[r2SCAN] ZnTiF6 [R-3]: slope of the VB edge energy vs. temperature at T = 300 K in a fixed cell = 0.81 meV/K, ZPR_v at fixed lattice constants = 535 meV, electron–phonon renormalisation of the valence band maximum at 300 K with fixed lattice parameters = 655 meV
[r2SCAN+rVV10] cubic TaN(100)/PdSb2(100) stack: work of separation per unit area = 1.20 J m⁻², d_min (film–substrate) = 2.90 angstrom, Φ(TaN) − Φ(PdSb2) = -1.50 eV